SrCaFe2As2F2 (P4mm) was studied in r²SCAN shifted to the HSE06 gap, where its calculated absorption threshold measured from the band-gap energy equals 0.00 eV, its absorption threshold for vertical transitions at α = 10 μm⁻¹ equals 1.67 eV, its α_direct at λ = 589 nm equals 7.5 per μm and its limiting efficiency of a 0.5-micrometre-thick solar cell based on the direct absorption spectrum equals 32.5 %.
Within r²SCAN+U+rVV10 shifted to the HSE06 gap, the copper nickel chloride Cu3NiCl8 (C2/m) is found to have a calculated absorption threshold measured from the band-gap energy of 0.36 eV, an absorption threshold for vertical transitions at α = 10 μm⁻¹ of 3.10 eV, an α_direct at λ = 589 nm of 0.00 per μm and a limiting efficiency of a 0.5-micrometre-thick solar cell based on the direct absorption spectrum of 9.7 %.